Calculated properties

* ordered Mg₀.₅Zn₀.₅Se (Pmn2₁, No. 31): DFT-PBEsol transverse sound velocity vt of the polycrystalline aggregate 1.963 km s⁻¹, Debye temperature from elastic constants 222.9 K